## Mg$_2$C$_3$ (C2/m, No. 12), n-type conduction
r²SCAN + SOC results
highest power factor over relaxation time (300 K): 10 ×10¹⁰ W/(m K² s)
highest power factor over relaxation time (600 K): 30 ×10¹⁰ W/(m K² s)
highest power factor over relaxation time (900 K): 59 ×10¹⁰ W/(m K² s)

## AgSnF$_5$ (C2/c, No. 15), valence-band holes
HSE06 + SOC results
remark: The holes are so heavy that they may hop rather than move in bands, which the calculation assumes
highest power factor over relaxation time (300 K): 8.1 ×10¹⁰ W/(m K² s)
highest power factor over relaxation time (600 K): 8.5 ×10¹⁰ W/(m K² s)
highest power factor over relaxation time (900 K): 8.0 ×10¹⁰ W/(m K² s)

## Ca4SbPO (I4mm), electrons
HSE06 + SOC results
highest power factor over relaxation time (300 K): 2.8 ×10¹⁰ W/(m K² s)
highest power factor over relaxation time (600 K): 8.5 ×10¹⁰ W/(m K² s)
highest power factor over relaxation time (900 K): 19 ×10¹⁰ W/(m K² s)

## BaCuP (P6$_3$/mmc, No. 194), valence-band holes
HSE06 + SOC results
highest power factor over relaxation time (with a coefficient of at least 100 microvolt per K, 300 K): 5.0 ×10¹⁰ W/(m K² s)
highest power factor over relaxation time (with a coefficient of at least 100 microvolt per K, 600 K): 13 ×10¹⁰ W/(m K² s)
highest power factor over relaxation time (with a coefficient of at least 100 microvolt per K, 900 K): 21 ×10¹⁰ W/(m K² s)

## CsAlO$_2$ (Fd-3m, No. 227), valence-band holes
r²SCAN + SOC results
highest power factor over relaxation time (300 K): 36 ×10¹⁰ W/(m K² s)
highest power factor over relaxation time (600 K): 56 ×10¹⁰ W/(m K² s)
highest power factor over relaxation time (900 K): 65 ×10¹⁰ W/(m K² s)

## Ca2ZnO3 (Cmc21), holes
HSE06 + SOC results
highest power factor over relaxation time (300 K): 35 ×10¹⁰ W/(m K² s)
highest power factor over relaxation time (600 K): 42 ×10¹⁰ W/(m K² s)
highest power factor over relaxation time (900 K): 46 ×10¹⁰ W/(m K² s)

## CaZnOSe (P6$_3$mc, No. 186), valence-band holes
HSE06 + SOC results
highest power factor over relaxation time (with a coefficient of at least 100 microvolt per K, 300 K): 4.6 ×10¹⁰ W/(m K² s)
highest power factor over relaxation time (with a coefficient of at least 100 microvolt per K, 600 K): 16 ×10¹⁰ W/(m K² s)

## Na$_2$H$_4$Te$_2$O$_7$ (P-1, No. 2), valence-band holes
r²SCAN + SOC results
highest power factor over relaxation time (300 K): 9.4 ×10¹⁰ W/(m K² s)
highest power factor over relaxation time (600 K): 11 ×10¹⁰ W/(m K² s)
highest power factor over relaxation time (900 K): 13 ×10¹⁰ W/(m K² s)

## Sn2OF2 (C2/m), electrons
r²SCAN + SOC results
highest power factor over relaxation time (with a coefficient of at least 100 microvolt per K, 300 K): 8.1 ×10¹⁰ W/(m K² s)

## Ag2GeS3 (Imm2), holes
r²SCAN + SOC results
remark: The undoped crystal's own electrons and holes change the coefficient by 10 μV/K or more up to 10¹⁹ per cm³ at 300 K, up to 10²⁰ at 600 K and up to 10²⁰ at 900 K, and the second set's often at heavier doping and lower temperature too. Those values, of which some even have their sign reversed, hang on the gap, and on giving electrons and holes the same relaxation time. r2SCAN usually makes a gap too narrow. HSE06 gives these bands a gap of 0.80 eV
highest power factor over relaxation time (300 K): 9.1 ×10¹⁰ W/(m K² s)
highest power factor over relaxation time (600 K): 19 ×10¹⁰ W/(m K² s)
highest power factor over relaxation time (900 K): 23 ×10¹⁰ W/(m K² s)

## TlH$_5$P$_2$O$_8$ (C2/c, No. 15), valence-band holes
r²SCAN + SOC results
remark: The holes are so heavy that they may hop rather than move in bands, which the calculation assumes
highest power factor over relaxation time (300 K): 5.0 ×10¹⁰ W/(m K² s)

## orthorhombic MgGeN$_2$, n-type conduction
r²SCAN + SOC results
highest power factor over relaxation time (300 K): 2.1 ×10¹⁰ W/(m K² s)
highest power factor over relaxation time (600 K): 5.8 ×10¹⁰ W/(m K² s)
highest power factor over relaxation time (900 K): 10 ×10¹⁰ W/(m K² s)

## claudetite II (As$_2$O$_3$) (P2$_1$/c, No. 14), valence-band holes
HSE06 + SOC results
highest power factor over relaxation time (300 K): 5.2 ×10¹⁰ W/(m K² s)
highest power factor over relaxation time (600 K): 13 ×10¹⁰ W/(m K² s)
highest power factor over relaxation time (900 K): 20 ×10¹⁰ W/(m K² s)

## Ga$_2$SnO$_4$ (Ama2, No. 40), valence-band holes
HSE06 + SOC results
highest power factor over relaxation time (300 K): 18 ×10¹⁰ W/(m K² s)
highest power factor over relaxation time (600 K): 25 ×10¹⁰ W/(m K² s)
highest power factor over relaxation time (900 K): 28 ×10¹⁰ W/(m K² s)

## AgCuHgSnTe$_4$ (I-4, No. 82), n-type conduction
HSE06 + SOC results
highest power factor over relaxation time (with a coefficient of at least 100 microvolt per K, 300 K): 3.4 ×10¹⁰ W/(m K² s)

## BaMgAsF (P4/nmm, No. 129), valence-band holes
HSE06 + SOC results
highest power factor over relaxation time (300 K): 11 ×10¹⁰ W/(m K² s)
highest power factor over relaxation time (600 K): 24 ×10¹⁰ W/(m K² s)
highest power factor over relaxation time (900 K): 37 ×10¹⁰ W/(m K² s)

## Ag$_5$(PO$_4$)Te (P4/nmm, No. 129), valence-band holes
r²SCAN + SOC results
remark: The undoped crystal's own electrons and holes change the coefficient by 10 μV/K or more up to 10¹⁹ per cm³ at 900 K, and the second set's often at heavier doping and lower temperature too. Those values hang on the gap, and on giving electrons and holes the same relaxation time. r2SCAN usually makes a gap too narrow. HSE06 gives these bands a gap of 1.37 eV
highest power factor over relaxation time (300 K): 19 ×10¹⁰ W/(m K² s)
highest power factor over relaxation time (600 K): 53 ×10¹⁰ W/(m K² s)
highest power factor over relaxation time (900 K): 77 ×10¹⁰ W/(m K² s)

## AgAsO$_3$ (R-3, No. 148), n-type conduction
r²SCAN + SOC results
remark: The undoped crystal's own electrons and holes change the coefficient by 10 μV/K or more up to 10¹⁸ per cm³ at 900 K, and the second set's often at heavier doping and lower temperature too. Those values hang on the gap, and on giving electrons and holes the same relaxation time. r2SCAN usually makes a gap too narrow. HSE06 gives these bands a gap of 2.17 eV
highest power factor over relaxation time (300 K): 2.2 ×10¹⁰ W/(m K² s)
highest power factor over relaxation time (600 K): 6.0 ×10¹⁰ W/(m K² s)
highest power factor over relaxation time (900 K): 11 ×10¹⁰ W/(m K² s)

## SrCuP (P6$_3$/mmc, No. 194), n-type conduction
HSE06 + SOC results
highest power factor over relaxation time (300 K): 13 ×10¹⁰ W/(m K² s)
highest power factor over relaxation time (600 K): 33 ×10¹⁰ W/(m K² s)
highest power factor over relaxation time (900 K): 59 ×10¹⁰ W/(m K² s)

## MgAl$_{10}$O$_{16}$ (R3m, No. 160), n-type conduction
HSE06 + SOC results
highest power factor over relaxation time (300 K): 2.6 ×10¹⁰ W/(m K² s)
highest power factor over relaxation time (600 K): 7.2 ×10¹⁰ W/(m K² s)
highest power factor over relaxation time (900 K): 13 ×10¹⁰ W/(m K² s)

## LaGaF$_6$ (Fm-3m, No. 225), n-type conduction
HSE06 + SOC results
highest power factor over relaxation time (300 K): 3.5 ×10¹⁰ W/(m K² s)
highest power factor over relaxation time (600 K): 9.7 ×10¹⁰ W/(m K² s)
highest power factor over relaxation time (900 K): 17 ×10¹⁰ W/(m K² s)

## AgMgInF6 (P42nm), electrons
HSE06 + SOC results
highest power factor over relaxation time (300 K): 3.0 ×10¹⁰ W/(m K² s)
highest power factor over relaxation time (600 K): 8.5 ×10¹⁰ W/(m K² s)
highest power factor over relaxation time (900 K): 16 ×10¹⁰ W/(m K² s)

## YF$_3$ (P-3c1, No. 165), n-type conduction
r²SCAN + SOC results
remark: The electrons are so heavy that they may hop rather than move in bands, which the calculation assumes
highest power factor over relaxation time (300 K): 15 ×10¹⁰ W/(m K² s)
highest power factor over relaxation time (600 K): 16 ×10¹⁰ W/(m K² s)
highest power factor over relaxation time (900 K): 15 ×10¹⁰ W/(m K² s)

## SrCaZnSbAs (Cmc21), electrons
r²SCAN + SOC results
remark: The undoped crystal's own electrons and holes change the coefficient by 10 μV/K or more up to 10¹⁸ per cm³ at 900 K, and the second set's often at heavier doping and lower temperature too. Those values hang on the gap, and on giving electrons and holes the same relaxation time. r2SCAN usually makes a gap too narrow. HSE06 gives these bands a gap of 0.83 eV
highest power factor over relaxation time (with a coefficient of at least 100 microvolt per K, 600 K): 11 ×10¹⁰ W/(m K² s)
highest power factor over relaxation time (with a coefficient of at least 100 microvolt per K, 900 K): 21 ×10¹⁰ W/(m K² s)

## Zn$_2$GeSiN$_4$ (P2$_1$, No. 4), n-type conduction
HSE06 + SOC results
highest power factor over relaxation time (300 K): 2.2 ×10¹⁰ W/(m K² s)
highest power factor over relaxation time (600 K): 6.0 ×10¹⁰ W/(m K² s)
highest power factor over relaxation time (900 K): 11 ×10¹⁰ W/(m K² s)

## BaAg$_2$SiSe$_4$ (I-42m, No. 121), valence-band holes
r²SCAN + SOC results
remark: The undoped crystal's own electrons and holes change the coefficient by 10 μV/K or more up to 10¹⁸ per cm³ at 900 K, and the second set's often at heavier doping and lower temperature too. Those values hang on the gap, and on giving electrons and holes the same relaxation time. r2SCAN usually makes a gap too narrow. HSE06 gives these bands a gap of 1.21 eV
highest power factor over relaxation time (300 K): 2.8 ×10¹⁰ W/(m K² s)
highest power factor over relaxation time (600 K): 10 ×10¹⁰ W/(m K² s)
highest power factor over relaxation time (900 K): 20 ×10¹⁰ W/(m K² s)

## Ag$_2$InGaSe$_4$ (I-4, No. 82), n-type conduction
HSE06 + SOC results
highest power factor over relaxation time (300 K): 1.3 ×10¹⁰ W/(m K² s)
highest power factor over relaxation time (600 K): 3.6 ×10¹⁰ W/(m K² s)
highest power factor over relaxation time (900 K): 6.4 ×10¹⁰ W/(m K² s)

## monoclinic LaTaO$_4$, valence-band holes
r²SCAN + SOC results
highest power factor over relaxation time (300 K): 11 ×10¹⁰ W/(m K² s)
highest power factor over relaxation time (600 K): 18 ×10¹⁰ W/(m K² s)
highest power factor over relaxation time (900 K): 19 ×10¹⁰ W/(m K² s)

## Al$_2$Si$_2$O$_7$ (C2/m, No. 12), valence-band holes
HSE06 + SOC results
highest power factor over relaxation time (300 K): 24 ×10¹⁰ W/(m K² s)
highest power factor over relaxation time (600 K): 31 ×10¹⁰ W/(m K² s)
highest power factor over relaxation time (900 K): 33 ×10¹⁰ W/(m K² s)

## Na2P2S6 (P21/m), electrons
HSE06 + SOC results
highest power factor over relaxation time (300 K): 8.8 ×10¹⁰ W/(m K² s)

## CsCl-type SrO, n-type conduction
r²SCAN + SOC results
highest power factor over relaxation time (300 K): 8.6 ×10¹⁰ W/(m K² s)
highest power factor over relaxation time (600 K): 24 ×10¹⁰ W/(m K² s)
highest power factor over relaxation time (900 K): 44 ×10¹⁰ W/(m K² s)

## TeSe$_2$ (R-3m, No. 166), valence-band holes
HSE06 + SOC results
highest power factor over relaxation time (300 K): 58 ×10¹⁰ W/(m K² s)
highest power factor over relaxation time (600 K): 130 ×10¹⁰ W/(m K² s)
highest power factor over relaxation time (900 K): 170 ×10¹⁰ W/(m K² s)